Simulation summary

r2SCAN+rVV10 with HSE06 band edges run on P63/mmc Na3Sb(10-11)/Pnna GeAsSe(001) heterostructure finished: valence-band edge of Na3Sb above that of GeAsSe = 1.49 eV, conduction-band edge of Na3Sb above that of GeAsSe = 0.105 eV
r2SCAN with spin–orbit coupling run on Ta3Ga2 in P4/mbm (remark: The undoped crystal's own electrons and holes change the coefficient by 10 μV/K or more up to 10²¹ per cm³ at 300 K, up to 10²¹ at 600 K and up to 10²¹ at 900 K, and the second set's often at heavier doping and lower temperature too. Those values hang on the overlap, and on giving electrons and holes the same relaxation time. HSE06 gives these bands no gap) finished: intrinsic S at room temperature = 8 uV/K, intrinsic S at 600 K = 17 uV/K, intrinsic S at 900 K = 24 uV/K
HSE06 run on FeZn in P4/mmm, (110) facet, 7.1 Å film (remark: doubtful: it includes the strain energy of another functional's geometry) finished: E_surf = 1.6 J m-2
r2SCAN run on LaNiCuSn2 in P4/nmm finished: absorptive part of the interband relative permittivity at 3 eV = 11, absorptive part of the interband relative permittivity at 5 eV = 8.6
PBEsol run on Nb3MoCo8 in P3m1 finished: C13 = 171.0 GPa, C33 = 452.4 GPa, C44 = 82.07 GPa, maximum local spin moment = 0.408 μ_B, νH = 0.311
HSE06 run on Ba3Tb2O5Cl2 in I4/mmm, n-type conduction finished: maximum power factor per unit relaxation time (PF/τ) at room temperature = 3.6 ×10¹⁰ W/(m K² s), maximum power factor per unit relaxation time (PF/τ) at 600 K = 9.1 ×10¹⁰ W/(m K² s), maximum power factor per unit relaxation time (PF/τ) at 900 K = 17 ×10¹⁰ W/(m K² s)
r2SCAN run on BaCu2Sb2 in I4/mmm finished: maximum ρλ over the transport axes = 106 ×10⁻¹⁶ Ω m²
r2SCAN run on Rb2AgBrF3 in Amm2 finished: splitting between the top valence band and the next same-spin band = 0.01 eV
r2SCAN run on SrLaAlO4 (LSAO) in I4mm, (110) facet finished: E_surf = 1.3 J m-2
r2SCAN run on Cu2HfTeS2 in C2/m finished: formation energy per atom = -0.9 eV per atom
rVV10 run on PbZnS2 in Pmn21, at 4 GPa finished: frequency of the lowest Γ-point optical mode (negative values denote imaginary frequencies) = 26.56 1/cm
PET-MAD-S 1.6 (machine-learned potential) run on GaAlB2N4 in Cm finished: frequency of the lowest Γ-point optical mode (negative values denote imaginary frequencies) = 203.2 1/cm